DFT results

We ran DFT (PBEsol) on hexagonal Zn5Ca (space group P6/mmm) and found that its volume of the conventional unit cell (Z = 1) is 100.3 Å³ and its volume per atom is 16.71 Å³.
When triclinic Pd3MoTe2Se6 (space group P1) is calculated with PET-OMAD-S (machine-learned potential), the unit cell volume (Z = 1) is 248.4 Å³ and the volume per atom is 20.70 Å³.
When trigonal Zn3Co8Zr (space group P3m1) is calculated with r2SCAN meta-GGA, the unit cell volume (Z = 1) is 151.0 Å³ and the volume per atom is 12.58 Å³.
We ran r2SCAN meta-GGA on Pb5S2I6 (space group C2/m) and found that its cell volume (Z = 2) is 974.7 Å³.